Simulation summary

Within HSE06+D3, cubic In3Ga5O12 (Ia-3d) is found to have a cell volume V (160 atoms) of 1736 Å³.
MgZrAuAg (F-43m) was studied in MS-PBEl, where its cell volume V (Z = 4) equals 299.5 Å³.
monoclinic LaFeBeB (Pc) was studied in r2SCAN+rVV10, where its volume of the conventional unit cell (8 atoms) equals 120.2 Å³.
Within HSE06, triclinic KZn8GaAl10S24 (P1) is found to have a cell volume (Z = 1) of 959.2 Å³ and a volume per atom of 21.80 Å³.
orthorhombic SnPbSi4Ge6 (C222) was studied in PET-OMAD-S (machine-learned potential), where its unit cell volume (Z = 2) equals 572.5 Å³.
orthorhombic ZnBe2I4Br2 (Ibam) was studied in r2SCAN+rVV10, where its conventional cell volume (36 atoms) equals 1205 Å³.
Within r2SCAN0, orthorhombic lithium metaphosphate (LiPO3) (Aem2) is found to have a unit cell volume of 234.4 Å³ and a number of formula units Z of 4.
Within HSE06, SnCdSeTe (P4mm) is found to have a unit cell volume of 113.3 Å³ and a number of atoms in the cell of 4.
rhombohedral BaTa2As2O11 (R-3m) was studied in PBEsol, where its unit cell volume (hexagonal axes) equals 745.3 Å³, its number of formula units Z equals 3 and its volume per atom equals 15.53 Å³.
Sc2CuGa8 (P4/mmm) was studied in r2SCAN, where its unit cell volume equals 184.0 Å³, its number of formula units Z equals 1 and its volume per atom equals 16.73 Å³.
trigonal Al2BN3 (P3m1) was studied in PBEsol, where its volume of the conventional unit cell (Z = 2) equals 107.9 Å³ and its volume per atom equals 8.995 Å³.
hexagonal LiSe (P63/mmc) was studied in PBEsol, where its volume of the unit cell (8 atoms) equals 149.8 Å³.
monoclinic C5H8Cl8Ta2O5 (P21/c) was studied in r2SCAN+D3(BJ)-ATM, where its unit-cell volume equals 1790 Å³ and its number of atoms in the cell equals 112.
Within r2SCAN, LaRhB (P213) is found to have a volume of the unit cell of 213.8 Å³ and a number of atoms in the cell of 12.
orthorhombic ScTi2Mn (Immm) was studied in r2SCAN, where its unit cell volume (8 atoms) equals 146.5 Å³.
Within PBEsol, trigonal PbGe3C2 (P3m1) is found to have a unit cell volume (6 atoms) of 106.1 Å³.
tetragonal Ni5SiB (P4/mmm) was studied in r2SCAN, where its unit cell volume (7 atoms) equals 69.44 Å³.
tetragonal anhydrous lithium hydroxide (LiOH) (P4/nmm) was studied in SCAN, where its unit cell volume (6 atoms) equals 51.96 Å³.
Within r2SCAN, tetragonal CsGaOBr2 (P-4) is found to have a cell volume (20 atoms) of 659.2 Å³ and a volume per atom of 32.96 Å³.
Hf3TiS8 (R-3m) was studied in MACE-MPA-0 (machine-learned potential), where its volume of the conventional unit cell (hexagonal axes, 36 atoms) equals 811.4 Å³.
Ta4HfW5 (P4/mmm) was studied in HSE06, where its unit cell volume equals 170.8 Å³, its number of atoms in the cell equals 10 and its volume per atom equals 17.08 Å³.
Within r2SCAN+U, Na3V(BO3)(PO4) (P21/m) is found to have a volume of the unit cell (Z = 2) of 301.6 Å³.
Within r2SCAN+U+rVV10, MnRuBr5 (C2/m) is found to have a conventional cell volume (Z = 4) of 752.9 Å³.
Within PBEsol, SrMg6Al2 (P4/mmm) is found to have a cell volume of 216.0 Å³ and a number of atoms in the cell of 9.